Simulation summary

orthorhombic RbLuZnTe2S (space group Cmcm) / r2SCAN+rVV10 / mean Rb Bader volume: 27.9 Å^3 / mean Lu Bader volume: 14.9 Å^3 / mean Zn Bader volume: 14.5 Å^3 / mean Te Bader volume: 44.1 Å^3 / mean S Bader volume: 30.1 Å^3
Cs2LaBiTe4 (space group P2/m) / DFT (PBEsol) / ΔHf: -1.03 eV atom⁻¹
tetragonal Ag2ZnGeTe4 (space group I-4), temperature: 300 / DFT (r2SCAN) / κph ∥ c (300 K, BTE, r2SCAN): 1.47 W/mK
hexagonal RbSc2InS4 (space group P-6m2) / DFT (r2SCAN) / energy separation ΔE to the next valence band: 0.71 eV